Crystal & Symmetry & Theory & Remark & B/G ratio & Compressional wave velocity [km s⁻¹] & v$_t$ [km s⁻¹] & Debye velocity [km s⁻¹] & Debye temp. [K] & Amorphous limit of the lattice thermal conductivity [W/m·K] \\
\hline
IrLaCa$_2$O$_6$ & #14 & DFT (r2SCAN) & - & 2.52 & 5.65 & 2.88 & 3.22 & 401 & 1.1 \\
Ag$_3$NaO$_2$ & #72 & DFT (r2SCAN) & - & 4.43 & 3.70 & 1.54 & 1.74 & 207 & 0.60 \\
MnNb3Se6 & P6322 & DFT (r2SCAN) & metallic, and in good metals electrons carry most of the heat & 1.47 & 4.42 & 2.64 & 2.92 & 315 & 0.71 \\
Al$_4$Ir$_5$Fe & #123 & DFT (r2SCAN) & metallic, and in good metals electrons carry most of the heat & 1.98 & 5.51 & 3.02 & 3.37 & 422 & 1.1 \\
RuCrVSi & #216 & DFT (r2SCAN) & metallic, and in good metals electrons carry most of the heat & 2.00 & 7.10 & 3.89 & 4.34 & 556 & 1.5 \\
WNbTa$_2$ & #123 & DFT (r2SCAN) & metallic, and in good metals electrons carry most of the heat & 3.70 & 4.44 & 1.98 & 2.24 & 257 & 0.70 \\
La5IrIn2 & Pbam & DFT (r2SCAN) & metallic, and in good metals electrons carry most of the heat & 2.80 & 3.03 & 1.49 & 1.68 & 156 & 0.33 \\
Sr2MnZrSe5 & Cmc21 & r2SCAN+rVV10 & - & 1.80 & 3.82 & 2.16 & 2.40 & 242 & 0.52 \\
InCuTi & #63 & DFT (r2SCAN) & metallic, and in good metals electrons carry most of the heat & 2.01 & 4.88 & 2.67 & 2.97 & 349 & 0.88 \\
BeNa$_2$SiO$_4$ & #14 & DFT (r2SCAN) & - & 1.68 & 7.70 & 4.44 & 4.93 & 665 & 1.9 \\
SnCrSe$_3$ & #148 & DFT (r2SCAN) & - & 2.39 & 4.17 & 2.16 & 2.42 & 251 & 0.57 \\
Al$_4$PtCa & #63 & DFT (r2SCAN) & metallic, and in good metals electrons carry most of the heat & 1.62 & 5.51 & 3.21 & 3.56 & 400 & 0.94 \\
Ga$_4$PtPd$_3$ & #146 & DFT (r2SCAN) & metallic, and in good metals electrons carry most of the heat & 2.61 & 4.62 & 2.33 & 2.61 & 317 & 0.86 \\
Bi$_5$MgLa$_3$ & #193 & r2SCAN+rVV10 & metallic, and in good metals electrons carry most of the heat & 3.49 & 2.92 & 1.33 & 1.50 & 143 & 0.32 \\
Ba3ZrV2O9 & C2 & r2SCAN+U & - & 1.42 & 6.30 & 3.79 & 4.20 & 528 & 1.4 \\
Ir$_2$Tb$_3$Ge$_3$ & #63 & DFT (r2SCAN) & metallic, and in good metals electrons carry most of the heat & 2.07 & 4.14 & 2.24 & 2.50 & 274 & 0.65 \\
NbZrO$_4$ & #109 & DFT (r2SCAN) & - & 2.63 & 7.79 & 3.91 & 4.39 & 565 & 1.6 \\
Pt$_2$TlSe$_3$ & #164 & DFT (r2SCAN) & - & 1.71 & 2.44 & 1.40 & 1.56 & 160 & 0.35 \\
Ca$_2$SrSbO$_6$ & #1 & DFT (r2SCAN) & - & 2.24 & 6.11 & 3.23 & 3.61 & 439 & 1.2 \\
IrRhZr$_4$ & #97 & DFT (r2SCAN) & metallic, and in good metals electrons carry most of the heat & 5.60 & 4.23 & 1.61 & 1.82 & 199 & 0.56 \\
Y$_4$GeS$_3$ & #166 & DFT (r2SCAN) & metallic, and in good metals electrons carry most of the heat & 1.60 & 5.64 & 3.29 & 3.65 & 386 & 0.86 \\
Au$_2$YLaSi$_2$ & #164 & DFT (r2SCAN) & metallic, and in good metals electrons carry most of the heat & 1.96 & 4.45 & 2.45 & 2.73 & 290 & 0.66 \\
Nb$_2$MnCa$_2$O$_8$ & #15 & r2SCAN+U & - & 2.77 & 6.18 & 3.05 & 3.42 & 438 & 1.3 \\
La5AuS4 & C2/m & r2SCAN+rVV10 & metallic, and in good metals electrons carry most of the heat & 2.32 & 4.39 & 2.30 & 2.57 & 257 & 0.57 \\